First-principles data

We ran DFT (PBEsol) on inverse spinel MgGa2O4 (space group Imma) and found that its conventional cell volume (28 atoms) is 283.9 Å³.

We ran r2SCAN+rVV10 on K4Ti3S14 (space group C2/c) and found that its conventional cell volume is 2086 Å³, its number of atoms in the cell is 84 and its volume per atom is 24.83 Å³.

When AlInN$_{2}$ (space group P3m1) is calculated with DFT (PBEsol), the conventional cell volume (4 atoms) is 52.55 Å³ and the volume per atom is 13.14 Å³.

We ran r2SCAN+rVV10 on SrBi$_{2}$Se$_{4}$ (space group I$\bar{4}$2d) and found that its conventional cell volume is 810.3 Å³ and its number of atoms in the cell is 28.